First-principles data

Task: estimate the r2SCAN result for Rh5Zn4Sn (No. 123).
Answer: theoretical band gap with SOC 0.00 eV